First-principles data

With DFT-r2SCAN, we obtain for Na3OsH7 (P42/mnm) a cohesive energy with spin-orbit coupling of 2.84 eV/atom. With DFT-r2SCAN, we obtain for LiNbIrAl (F-43m, no. 216) a cohesive energy with spin-orbit coupling of 5.23 eV/atom. With DFT-r2SCAN, we obtain for Na2Ca2IrO6 (C2/m, no. 12) a cohesive energy with spin-orbit coupling of 4.69 eV/atom. With r2SCAN+rVV10, we obtain for C24H32Cl4N8O2Pt (P-1, no. 2) a cohesive energy with spin-orbit coupling of 4.55 eV/atom. Calculations on KHfPS5 (C2/m, no. 12) with r2SCAN+rVV10 yield a cohesive energy with spin-orbit coupling of 4.45 eV/atom. Calculations on ScZrTaO6 (P42nm, no. 102) with DFT-r2SCAN yield a cohesive energy with spin-orbit coupling of 7.32 eV/atom. With DFT-r2SCAN, we obtain for Ca7IrN6 (Ibam, no. 72) a cohesive energy with spin-orbit coupling of 4.35 eV/atom. Calculations on YHfIrO6 (P-31c) with DFT-r2SCAN yield a cohesive energy with spin-orbit coupling of 6.33 eV/atom.